At the r2SCAN with HSE06 band edges level, a largely disordered Hf₃Ba gate on a-ZrO₂ (remark: a learned potential made the glass; doubtful) shows an EF − Ev at the interface of 4.436 eV.
At the r2SCAN with HSE06 band edges level, largely disordered Zr3Cd on amorphous ZrO2 with 7 O/nm² between them (remark: a learned potential made the glass; doubtful) shows an EF − Ev at the interface of 4.197 eV.
According to r2SCAN with hybrid band edges, the GaN/a-Al₀.₉Si₀.₁O₁.₅₅ interface (remark: a learned potential made the glass) has a hole tunneling barrier of 1.674 eV.
At the r2SCAN+rVV10 with HSE06 band edges level, ML PbI₂ contacted by AuIn₂(111) (remark: this method failed a lab check: a barrier's change between two contacts, against spectra) shows an EF − Ev at the interface of 2.607 eV.
At the r2SCAN with HSE06 band edges level, Ca3Ir on amorphous HfO2 (remark: a learned potential made the glass; doubtful) shows an EF − Ev at the interface of 4.65 eV.
At the r2SCAN with HSE06 band edges level, a largely disordered Ni₃Zr gate on a-HfO₂ (remark: a learned potential made the glass; doubtful) shows an EF − Ev at the interface of 4.142 eV.
According to r2SCAN with HSE06 band edges, Pd3Co on amorphous ZrO2 (remark: a learned potential made the glass; doubtful) has an EF − Ev at the interface of 3.105 eV.
At the r2SCAN with HSE06 band edges level, largely disordered LuNb on amorphous HfO2 with 2 O/nm² between them (remark: a learned potential made the glass; doubtful) shows an EF − Ev at the interface of 4.504 eV.
At the r2SCAN with HSE06 band edges level, a crystalline Ti₃WN₄ gate on a-Al₂O₃, with 7 interfacial O atoms per nm² (remark: a learned potential made the glass; doubtful) shows an EF − Ev at the interface of 2.569 eV.
At the r2SCAN with HSE06 band edges level, an AgPt gate on a-HfO₂ (remark: a learned potential made the glass; doubtful) shows an EF − Ev at the interface of 3.453 eV.
At the r2SCAN with HSE06 band edges level, a crystalline Rh gate on a-HfO₂ (remark: a learned potential made the glass; doubtful) shows an EF − Ev at the interface of 2.988 eV.
At the r2SCAN with HSE06 band edges level, a CoZr gate on a-SiO₂ (remark: a learned potential made the glass; doubtful) shows an EF − Ev at the interface of 5.808 eV.
According to r2SCAN with HSE06 band edges, a Re₃Fe gate on a-SiO₂ (remark: a learned potential made the glass; doubtful) has an EF − Ev at the interface of 4.871 eV.
At the r2SCAN with hybrid band edges level, the SiGe₃/a-Ti₀.₉Y₀.₁O₁.₉₅ interface (remark: a learned potential made the glass; this method failed its lab check) shows a hole tunneling barrier of 2.958 eV.
According to r2SCAN with hybrid band edges, the GaN/a-Sc₀.₈Zn₀.₂O₁.₄ interface (remark: a learned potential made the glass) has a hole tunneling barrier of 0.891 eV.
At the r2SCAN with HSE06 band edges level, a Hf₃Sn gate on a-Al₂O₃ (remark: a learned potential made the glass; doubtful) shows an EF − Ev at the interface of 4.676 eV.
At the r2SCAN with hybrid band edges level, amorphous Ca0.9Hf0.1O1.1 on GaN (remark: a learned potential made the glass) shows a hole tunneling barrier of 0.648 eV.